CaSnSb (P4/nmm)
functional: r2SCAN+rVV10
(ρλ)_max (worst transport axis): 58.9 ×10⁻¹⁶ Ω m²

ScHfNi2Al4 (Amm2)
functional: r²SCAN
(ρλ)_max (worst transport axis): 81.2 ×10⁻¹⁶ Ω m²

MnP-type iron arsenide
functional: r²SCAN
(ρλ)_max (worst transport axis): 209 ×10⁻¹⁶ Ω m²

Ca2PtInO6 (P21/c)
functional: r²SCAN
(ρλ)_max (worst transport axis): 55.4 ×10⁻¹⁶ Ω m²
current spin polarization: -54 %